With r2SCAN meta-GGA, we obtain for TaNiRuPd [Pmmm] an ω<sub>p</sub> of 4.08 eV, a Fermi velocity v<sub>F</sub> (rms) of 4.07 ×10⁵ m/s, a bulk resistivity × electron mean free path of 14.1 ×10⁻¹⁶ Ω m², an ω<sub>p</sub>,min of 3.53 eV, a maximum plasma energy ħω_p of 4.93 eV and a resistivity scaling figure of merit ρλ for the best axis of 9.60 ×10⁻¹⁶ Ω m².

Calculations on Ni5Pt6Sb [Immm] with r2SCAN meta-GGA yield an ω<sub>p</sub> of 4.39 eV, a Fermi velocity v<sub>F</sub> (rms) of 3.59 ×10⁵ m/s, a bulk resistivity × electron mean free path of 12.2 ×10⁻¹⁶ Ω m², an ω<sub>p</sub>,min of 3.99 eV, a maximum plasma energy ħω_p of 5.03 eV and a resistivity scaling figure of merit ρλ for the best axis of 10.7 ×10⁻¹⁶ Ω m².

Calculations on Sc<sub>5</sub>TiRh<sub>6</sub> [Cmmm] with r2SCAN meta-GGA yield an ω<sub>p</sub> of 4.16 eV, a Fermi velocity v<sub>F</sub> (rms) of 4.58 ×10⁵ m/s, a bulk resistivity × electron mean free path of 14.3 ×10⁻¹⁶ Ω m², an ω<sub>p</sub>,min of 3.89 eV, a maximum plasma energy ħω_p of 4.47 eV and a resistivity scaling figure of merit ρλ for the best axis of 12.6 ×10⁻¹⁶ Ω m².

With r2SCAN+rVV10, we obtain for MnTiTe<sub>4</sub> [P2/m] an ω<sub>p</sub> of 2.99 eV, a Fermi velocity v<sub>F</sub> (rms) of 4.78 ×10⁵ m/s, a bulk resistivity × electron mean free path of 27.8 ×10⁻¹⁶ Ω m², an ω<sub>p</sub>,min of 2.36 eV, a maximum plasma energy ħω_p of 3.44 eV and a resistivity scaling figure of merit ρλ for the best axis of 20.9 ×10⁻¹⁶ Ω m².